{"formula": "NaBH4 (sodium tetrahydridoborate)", "sg": "P42/nmc", "case": "Sr_Na defect", "xc": "hybrid DFT (HSE06)", "ε(+/0) − Ev [eV]": 6.56, "Ec − ε(+/0) [eV]": 1.06, "ε(0/−) − Ev [eV]": 7.23, "Ec − ε(0/−) [eV]": 0.39}
{"formula": "CaBi2O4", "sg": "C2/m", "case": "interstitial H", "xc": "r2SCAN with HSE06 band edges", "remark": "further charges may be stable", "ε(+/0) − Ev [eV]": 2.70, "Ec − ε(+/0) [eV]": 0.21}
{"formula": "α-diantimony tritelluride", "case": "I_Te defect, 6c site (0, 0, 0.21)", "xc": "r2SCAN+rVV10 with HSE06 band edges", "remark": "further charges may be stable", "ε(+/0) − Ev [eV]": 0.43, "Ec − ε(+/0) [eV]": 0.00}
{"formula": "Y3CuGeS7", "sg": "P63", "case": "Y vacancy", "xc": "r2SCAN with HSE06 band edges", "ε(2−/3−) − Ev [eV]": 1.35, "Ec − ε(2−/3−) [eV]": 1.51}